r2SCAN meta-GGA run on Pd₂YEu (Amm2) finished: ΔE_f = -0.79 eV/atom
r2SCAN+U run on Mg8V5O16 (P1) finished: ΔE_f = -2.78 eV/atom
r2SCAN meta-GGA run on Hg₃MgSeTe₃ (R3m) finished: ΔE_f = -0.41 eV/atom
PBEsol+D3(BJ) run on CuBaSb (P6₃/mmc) finished: ΔE_f = -0.69 eV/atom
r2SCAN meta-GGA run on Al₅CuZr (P4/mmm) finished: ΔE_f = -0.31 eV/atom
r2SCAN meta-GGA run on Ga₃Pt (Cmcm) finished: ΔE_f = -0.41 eV/atom
r2SCAN meta-GGA run on Ti₂GdNaO₆ (Pmn2₁) finished: ΔE_f = -3.29 eV/atom
r2SCAN meta-GGA run on Mn₂V₃ (R3̄m) finished: ΔE_f = -0.14 eV/atom
r2SCAN meta-GGA run on Zn₈Mg₃Ca (P3m1) finished: ΔE_f = -0.20 eV/atom
MS-PBEl run on Cu₄PdSr (P6̄m2) (remark: doubtful: it includes the strain energy of another functional's geometry) finished: ΔE_f = -0.17 eV/atom
r2SCAN meta-GGA run on Cr₂Nb₃ (I4/mmm) finished: ΔE_f = 0.15 eV/atom
r2SCAN meta-GGA run on Re₂Cr₃Ba₃Rb₂O₂₀ (I4̄) finished: ΔE_f = -2.32 eV/atom
DFT-LDA run on Mo₂NbSe₄Te₂ (P3m1) (remark: doubtful: it includes the strain energy of another functional's geometry) finished: ΔE_f = -0.59 eV/atom
r2SCAN+U run on Ni₂BiTbO₆ (R3) finished: ΔE_f = -1.85 eV/atom
r2SCAN+rVV10 run on Be₂BaN₂ (I4/mcm) finished: ΔE_f = -1.19 eV/atom
r2SCAN meta-GGA run on Cu₃BaPSe₅ (P6₃/mmc) finished: ΔE_f = -0.41 eV/atom
SevenNet-l3i5 (machine-learned potential) run on Rh₅Pd₃Ta (Imm2) finished: ΔE_f = -0.24 eV/atom
r2SCAN+U run on FeBiRa₂O₆ (Fm3̄m) finished: ΔE_f = -2.09 eV/atom
r2SCAN meta-GGA run on Bi₂IrSc₆ (P6̄2m) finished: ΔE_f = -0.73 eV/atom
revTPSS run on VB₃ (C2/m) (remark: doubtful: it includes the strain energy of another functional's geometry) finished: ΔE_f = -0.57 eV/atom
r2SCAN+rVV10 run on BaIn2ThTe4 (P2/m) finished: ΔE_f = -1.08 eV/atom
DFT-LDA run on Zn₄Cd₂SOTe₄ (C2) (remark: doubtful: it includes the strain energy of another functional's geometry) finished: ΔE_f = -0.51 eV/atom
r2SCAN meta-GGA run on NpAcN₂F (P4/nmm) finished: ΔE_f = -2.33 eV/atom
r2SCAN meta-GGA run on Li2B2S5 (Cmcm) finished: ΔE_f = -0.83 eV/atom